Simulation summary

When the La_Hf–Y_Hf complex in HfZrO4 (HZO) [Pc, #7] (an ordered alloy) is calculated with HSE06 hybrid DFT, the metastable transition level ε(-/0) measured from the VBM is 1.40 eV, the metastable transition level ε(-/0) measured down from the CBM is 4.18 eV, the metastable transition level ε(2-/-) measured from the VBM is 0.92 eV and the metastable transition level ε(2-/-) measured down from the CBM is 4.67 eV.
We ran r2SCAN meta-GGA on the P_Si defect in α-quartz silica and found that its metastable transition level ε(0/+) measured from the VBM is 5.41 eV and its metastable transition level ε(-/0) measured from the VBM is 4.83 eV.
When the Mg_Hf–S_O complex in monoclinic hafnium oxide [P21/c, #14] is calculated with HSE06 hybrid DFT (remark: Mg_Hf–S_O(+6) may not be converged), the metastable transition level ε(5+/6+) measured from the VBM is 2.96 eV and the metastable transition level ε(5+/6+) measured down from the CBM is 2.73 eV.
We ran HSE06 hybrid DFT on the C_O–La_Zr complex in monoclinic zirconia and found that its metastable transition level ε(0/+) measured from the VBM is 2.93 eV, its metastable transition level ε(0/+) measured down from the CBM is 2.28 eV, its metastable transition level ε(2-/-) measured from the VBM is 3.89 eV, its metastable transition level ε(2-/-) measured down from the CBM is 1.32 eV, its metastable transition level ε(3-/2-) measured from the VBM is 3.38 eV and its metastable transition level ε(3-/2-) measured down from the CBM is 1.83 eV.
We ran PBE0 on Ca on Ga's site next to N on O's site in β-Ga2O3 [C2/m] (remark: Ca_Ga–N_O(+1) has rearranged away from the named sites; the host may rearrange around Ca_Ga–N_O(+1)) and found that its metastable transition level ε(0/+) measured from the VBM is 2.67 eV.